First-principles data

| Compound | Space group | Case | Theory | Remark | Result |
|---|---|---|---|---|---|
| Tl2AgCuSe4 | I-4 | - | r2SCAN+rVV10 | - | sunlight absorbed by an opaque piece 65 %; daylight through a 10 nm film 52 %; width of hyperbolic range 0.00 eV; mean interband ε2 from 800 to 2500 nm 12 |
| Mn2TiSnO6 | #146 | - | r2SCAN+U shifted to the HSE06 gap | - | onset of direct absorption at 1 per μm 3.41 eV; calculated onset above band gap 0.29 eV; onset of direct absorption at 10 per μm 3.55 eV; direct absorption at 589 nm 0.00 per μm; efficiency of an ideal solar cell 0.5 μm thick by direct absorption 1.6 % |
| CdGa4O7 | #15 | - | DFT-r2SCAN | - | lattice thermal conductivity in its best direction at 300 K by the Boltzmann equation in r2SCAN 7.04 W/(m K) |
| Ba4Zn2Sb3P | #8 | - | PET-MAD-S 1.6 (machine-learned potential) | - | lowest optical phonon at the zone centre (negative if imaginary) 47.40 cm⁻¹ |
| La2Bi4O9 | #5 | - | DFT-HSE06 | - | energy of formation -1.91 eV/atom |
| Cd3ZnO4 | #31 | holes in the valence band | r2SCAN with spin–orbit coupling | The undoped crystal's own electrons and holes change the coefficient by 10 μV/K or more up to 10¹⁸ per cm³ at 300 K, up to 10¹⁹ at 600 K and up to 10²⁰ at 900 K, and the second set's often at heavier doping and lower temperature too. Those values, of which some even have their sign reversed, hang on the gap, and on giving electrons and holes the same relaxation time. r2SCAN usually makes a gap too narrow. HSE06 gives these bands a gap of 1.29 eV | highest power factor over relaxation time (with a coefficient of at least 100 microvolt per K, 300 K) 11 ×10¹⁰ W/(m K² s) |
| Ca3Au2Hg2Sb4 | #164 | - | SG4 | - | volume 26.0 Å³/atom |
| Au2GaBi | C2/m | - | DFT-r2SCAN | - | unscreened plasma energy of free electrons 8.24 eV; least unscreened plasma energy over polarisations 7.98 eV; lowest plasmon 10.44 eV; plasmonic quality −ε1/ε2 at 633 nm 1.2; sunlight absorbed by an opaque piece 19 %; daylight through a 10 nm film 17 % |